Calculated properties

1. orthorhombic Ti3AlN [Cmcm, orthorhombic]: r²SCAN spectral reflectance R(λ) at 450 nm 48 %, spectral reflectance R(λ) at 550 nm 50 %, spectral reflectance R(λ) at 633 nm 52 %, spectral reflectance R(λ) at 650 nm 53 %
2. monoclinic Ag5TeS6 [C2/m, monoclinic]: r²SCAN spectral reflectance R(λ) at 450 nm 41 %, spectral reflectance R(λ) at 550 nm 40 %, spectral reflectance R(λ) at 633 nm 37 %, spectral reflectance R(λ) at 650 nm 37 %
3. Sr2GaSi [Amm2]: r²SCAN spectral reflectance R(λ) at 450 nm 43 %, spectral reflectance R(λ) at 550 nm 40 %, spectral reflectance R(λ) at 633 nm 46 %, spectral reflectance R(λ) at 650 nm 46 %
4. tetragonal SrMg4Sn3 [P4/mmm, tetragonal]: r²SCAN spectral reflectance R(λ) at 450 nm 59 %, spectral reflectance R(λ) at 550 nm 55 %, spectral reflectance R(λ) at 633 nm 50 %, spectral reflectance R(λ) at 650 nm 49 %
5. tetragonal URu2Zn [P4/mmm, tetragonal]: r²SCAN spectral reflectance R(λ) at 450 nm 51 %, spectral reflectance R(λ) at 550 nm 58 %, spectral reflectance R(λ) at 633 nm 60 %, spectral reflectance R(λ) at 650 nm 60 %
6. orthorhombic LaZnGa2 [Cmcm, orthorhombic]: r²SCAN spectral reflectance R(λ) at 450 nm 59 %, spectral reflectance R(λ) at 550 nm 63 %, spectral reflectance R(λ) at 633 nm 62 %, spectral reflectance R(λ) at 650 nm 61 %
7. tetragonal V2CrRu [P4/mmm, tetragonal]: r²SCAN spectral reflectance R(λ) at 450 nm 60 %, spectral reflectance R(λ) at 550 nm 62 %, spectral reflectance R(λ) at 633 nm 59 %, spectral reflectance R(λ) at 650 nm 58 %
8. hexagonal Ca3CuAl3Sn2 [P-62m, hexagonal]: r²SCAN spectral reflectance R(λ) at 450 nm 54 %, spectral reflectance R(λ) at 550 nm 57 %, spectral reflectance R(λ) at 633 nm 58 %, spectral reflectance R(λ) at 650 nm 59 %
9. tetragonal Mg2TiPt9 [P4/mmm, tetragonal]: r²SCAN spectral reflectance R(λ) at 450 nm 66 %, spectral reflectance R(λ) at 550 nm 68 %, spectral reflectance R(λ) at 633 nm 66 %, spectral reflectance R(λ) at 650 nm 65 %
10. tetragonal La2Ni3PtSi4 [P-4m2, tetragonal]: r²SCAN spectral reflectance R(λ) at 450 nm 42 %, spectral reflectance R(λ) at 550 nm 46 %, spectral reflectance R(λ) at 633 nm 46 %, spectral reflectance R(λ) at 650 nm 47 %
11. rhombohedral Sc2MgHfRh4 [R-3m, rhombohedral]: r²SCAN spectral reflectance R(λ) at 450 nm 33 %, spectral reflectance R(λ) at 550 nm 44 %, spectral reflectance R(λ) at 633 nm 56 %, spectral reflectance R(λ) at 650 nm 57 %
12. tetragonal Hf5NbZn4 [P4/mmm, tetragonal]: r²SCAN spectral reflectance R(λ) at 450 nm 53 %, spectral reflectance R(λ) at 550 nm 54 %, spectral reflectance R(λ) at 633 nm 55 %, spectral reflectance R(λ) at 650 nm 54 %
13. tetragonal Mg4Pd15Zn [P4/mmm, tetragonal]: r²SCAN spectral reflectance R(λ) at 450 nm 61 %, spectral reflectance R(λ) at 550 nm 59 %, spectral reflectance R(λ) at 633 nm 58 %, spectral reflectance R(λ) at 650 nm 59 %
14. Ba2ZnRuO6 [Fm-3m]: r²SCAN spectral reflectance R(λ) at 450 nm 26 %, spectral reflectance R(λ) at 550 nm 24 %, spectral reflectance R(λ) at 633 nm 34 %, spectral reflectance R(λ) at 650 nm 34 %
15. VW14Mo [Cmmm]: r²SCAN spectral reflectance R(λ) at 450 nm 52 %, spectral reflectance R(λ) at 550 nm 55 %, spectral reflectance R(λ) at 633 nm 57 %, spectral reflectance R(λ) at 650 nm 57 %
16. CaCuSn4 [Cmcm]: r²SCAN spectral reflectance R(λ) at 450 nm 67 %, spectral reflectance R(λ) at 550 nm 72 %, spectral reflectance R(λ) at 633 nm 72 %, spectral reflectance R(λ) at 650 nm 72 %
17. orthorhombic Sr2Pd5In4 [Fmmm, orthorhombic]: r²SCAN spectral reflectance R(λ) at 450 nm 49 %, spectral reflectance R(λ) at 550 nm 58 %, spectral reflectance R(λ) at 633 nm 63 %, spectral reflectance R(λ) at 650 nm 63 %
18. Y2Mg3In3 [Pmmm]: r²SCAN spectral reflectance R(λ) at 450 nm 59 %, spectral reflectance R(λ) at 550 nm 62 %, spectral reflectance R(λ) at 633 nm 60 %, spectral reflectance R(λ) at 650 nm 60 %
19. cubic MnCoRuSn [F-43m, cubic]: r²SCAN spectral reflectance R(λ) at 450 nm 52 %, spectral reflectance R(λ) at 550 nm 49 %, spectral reflectance R(λ) at 633 nm 51 %, spectral reflectance R(λ) at 650 nm 51 %
20. cubic Ba2RhHfO6 [Fm-3m, cubic]: r²SCAN spectral reflectance R(λ) at 450 nm 16 %, spectral reflectance R(λ) at 550 nm 15 %, spectral reflectance R(λ) at 633 nm 18 %, spectral reflectance R(λ) at 650 nm 17 %
21. tetragonal Sr2PdPt3Zn4 [P-4m2, tetragonal]: r²SCAN spectral reflectance R(λ) at 450 nm 52 %, spectral reflectance R(λ) at 550 nm 63 %, spectral reflectance R(λ) at 633 nm 64 %, spectral reflectance R(λ) at 650 nm 64 %
22. tetragonal Ru4Al3Si [P4/mmm, tetragonal]: r²SCAN spectral reflectance R(λ) at 450 nm 36 %, spectral reflectance R(λ) at 550 nm 25 %, spectral reflectance R(λ) at 633 nm 30 %, spectral reflectance R(λ) at 650 nm 38 %
23. rhombohedral CaPt2Zn [R-3m, rhombohedral]: r²SCAN spectral reflectance R(λ) at 450 nm 57 %, spectral reflectance R(λ) at 550 nm 52 %, spectral reflectance R(λ) at 633 nm 51 %, spectral reflectance R(λ) at 650 nm 53 %
24. orthorhombic Ca4CuAg3 [Pmm2, orthorhombic]: r²SCAN spectral reflectance R(λ) at 450 nm 64 %, spectral reflectance R(λ) at 550 nm 71 %, spectral reflectance R(λ) at 633 nm 70 %, spectral reflectance R(λ) at 650 nm 69 %